Calculated properties

1. Cr₂XeF₁₀ (P-1), (001) surface plane, F-terminated, with CrF, F, F, Xe and F beneath, from the bulk band edges: HSE06 hybrid DFT surface electron affinity 6.8 eV
2. ordered Mg₀.₂₅Cd₀.₇₅Te (P-43m), (210) surface plane, terminated by Cd (out of MgCd), with half a layer of Te, half a layer of Cd and 2 Te beneath, from the bulk band edges: HSE06 hybrid DFT surface electron affinity 3.7 eV
3. CrNa₂O₄ (Cmcm), (001) surface plane, terminated by half a layer of Na, with O beneath, from the bulk band edges: r2SCAN meta-GGA surface electron affinity 3.3 eV
4. Mo₃InMgLiO₁₂ (P-1), (010) surface plane, O-terminated, with 2 O and Mo beneath, from the bulk band edges: r2SCAN meta-GGA surface electron affinity 5.1 eV
5. Ta₂CdBa₃O₉ (P-3m1), (01-12) surface plane, terminated by half a layer of O, with BaTa beneath, from the bulk band edges: r2SCAN meta-GGA surface electron affinity 1.7 eV
6. Na3Fe(CO3)(PO4) (P21/m), (100) surface, ending in O over O and NaFeO2, from the bulk band edges: HSE06 hybrid DFT surface electron affinity 1.2 eV
7. In₂Cu₂SeS₃ (C2), (110) surface plane, Cu-terminated, with S beneath, from the bulk band edges: HSE06 hybrid DFT surface electron affinity 4.6 eV
8. CuCd₂P₂O₈ (P-1), (001) surface plane, d_slab = 6.5 Å: r2SCAN+D3(BJ)-ATM surface electron affinity 5.1 eV